DFT results

Task: estimate the r2SCAN+D3(BJ) result for Ti2TaS2Se4 [P3m1] (on the lattice of Ti2VS2Se4).
Answer: electronic density of states near the Fermi level (within about 0.2 eV) 0.320 states/eV per atom

Task: estimate the r2SCAN+SOC result for EuCu2Sn2 [C2/m] (on the lattice of CaCu2Sn2) (remark: doubtful).
Answer: electronic density of states near the Fermi level (within about 0.2 eV) 1.066 states/eV per atom

Task: estimate the PBEsol result for Pt₃Ni₂ [P1̄, triclinic] (alternating spin-up and spin-down (100) planes).
Answer: electronic density of states near the Fermi level (within about 0.2 eV) 2.132 states/eV per atom, maximum local spin moment 0.000 Bohr magnetons and relative energy E_rel (FM-initialized state taken as zero) 31.12 meV per Ni atom

Task: estimate the LDA result for B₅N₃As₂ [Imm2, orthorhombic] (lattice parameters set to B₅N₃P₂ values).
Answer: electronic density of states near the Fermi level (within about 0.2 eV) 0.041 states/eV per atom

Q: What does PBEsol+D3 give for famatinite (Cu₃SbS₄) (uniaxial [001] strain of +0.5%)?
A: The electronic density of states near the Fermi level (within about 0.2 eV) is 0.208 states/eV per atom.

Task: estimate the PBEsol result for the (010) face of Sc₃PTe [P2₁/m, monoclinic] (t_film = 7.8 Å).
Answer: electronic density of states near the Fermi level (within about 0.2 eV) 1.060 states/eV per atom

Q: What does OFR2 give for BaCuO2 [P4/mmm]?
A: The electronic density of states near the Fermi level (within about 0.2 eV) is 0.184 states/eV per atom and the average band velocity magnitude at E_F is 6.677 10⁵ m/s.

Q: What does LDA give for Sc₂S [P3̄m1, trigonal]?
A: The electronic density of states near the Fermi level (within about 0.2 eV) is 1.046 states/eV per atom and the average band velocity magnitude at E_F is 2.075 10⁵ m/s.

Q: What does BLYP give for MgNi₂Al [Fm3̄m, cubic]?
A: The electronic density of states near the Fermi level (within about 0.2 eV) is 0.532 states/eV per atom and the average band velocity magnitude at E_F is 6.162 10⁵ m/s.

Task: estimate the r2SCAN+SOC result for B2 RuAl [Pm3̄m, cubic] (under biaxial strain of -1.5% in the (110) plane).
Answer: electronic density of states near the Fermi level (within about 0.2 eV) 0.724 states/eV per atom and average band velocity magnitude at E_F 5.884 10⁵ m/s

Q: What does r2SCAN give for rock-salt BeTe?
A: The electronic density of states near the Fermi level (within about 0.2 eV) is 0.277 states/eV per atom, the average band velocity magnitude at E_F is 6.679 10⁵ m/s and the energy relative to zinc blende is 589.8 meV atom⁻¹.

Task: estimate the r2SCAN result for HfTi₂Al₂N₅ [R3̄m, rhombohedral].
Answer: electronic density of states near the Fermi level (within about 0.2 eV) 0.251 states/eV per atom